crystal  symmetry  method  result
GeF$_4$  I$\bar{4}$3m  r2SCAN+D3(BJ)  conventional cell volume (Z = 2) 151.2 Å³
Li2RhIn  F-43m  PET-MAD-S 1.6 (machine-learned potential)  conventional cell volume 245.4 Å³; number of atoms in the cell 16; volume per atom 15.34 Å³
AsO$_2$Cl$_3$  P$\bar{1}$  r2SCAN+D4  conventional cell volume 262.6 Å³; number of formula units Z 2
W$_4$Mo$_5$  I4/mmm  EAM (force field)  conventional cell volume (18 atoms) 285.1 Å³; volume per atom 15.84 Å³
Zr$_2$FeCo$_2$  Immm  DFT-r2SCAN  conventional cell volume 156.0 Å³; number of formula units Z 2; volume per atom 15.60 Å³
BaPtZn  P4/nmm  DFT-r2SCAN  conventional cell volume 151.3 Å³; number of atoms in the cell 6
Rb$_3$NaAuICl$_2$  Pm  PBEsol+D3(BJ)  conventional cell volume 268.2 Å³; number of formula units Z 1
Ca4Al6O12Te  I-43m  DFT-r2SCAN  conventional cell volume 768.7 Å³; number of atoms in the cell 46; volume per atom 16.71 Å³
Cs$_2$AgVS$_4$  Fddd  DFT-PBEsol  conventional cell volume (64 atoms) 1912 Å³
InGaP$_2$  P3m1  optB88-vdW  conventional cell volume 96.28 Å³; number of formula units Z 1
Ag4SiGeS6  Cm  DFT-PBEsol  conventional cell volume 504.8 Å³; number of formula units Z 2; volume per atom 21.03 Å³
Sn$_2$Si$_3$C$_4$Ge  I$\bar{4}$m2  DFT-r2SCAN  conventional cell volume 287.2 Å³; number of formula units Z 2
Pb$_2$TiSnO$_6$  P4/mmm  DFT-PBEsol  conventional cell volume (Z = 1) 128.0 Å³
BaCaBiF  P4/nmm  PET-MAD-S 1.6 (machine-learned potential)  conventional cell volume (8 atoms) 243.7 Å³
Fe2P-type Mn2P  P-62m  DFT-r2SCAN  conventional cell volume (Z = 3) 112.0 Å³; volume per atom 12.44 Å³
Cs$_2$Tl$_2$Te$_2$S  P$\bar{1}$  DFT-r2SCAN  conventional cell volume (Z = 1) 297.4 Å³; volume per atom 42.48 Å³
BeMg$_3$Hg$_3$Se$_7$  R3m  PBEsol+D3(BJ)  conventional cell volume (hexagonal axes) 1073 Å³; number of formula units Z 3
K2TaNbO6  Fm-3m  SevenNet-l3i5 (machine-learned potential)  conventional cell volume 528.9 Å³; number of atoms in the cell 40
fcc Ac  -  rSCAN  conventional cell volume (4 atoms) 185.1 Å³
CsHg$_4$As$_3$  P4/mmm  DFT-PBEsol  conventional cell volume (Z = 1) 207.1 Å³; volume per atom 25.89 Å³
PdAg$_3$  I4/mmm  DFT-r2SCAN  conventional cell volume (8 atoms) 132.8 Å³
CuGaAlO4  P4122  r2SCAN+U  conventional cell volume (28 atoms) 273.0 Å³
CdBeS2  P41212  r2SCAN+rVV10  conventional cell volume 313.3 Å³; number of formula units Z 4
AlGa$_3$P$_4$  P$\bar{4}$3m  PBEsol+D3(BJ)  conventional cell volume 160.9 Å³; number of atoms in the cell 8; volume per atom 20.11 Å³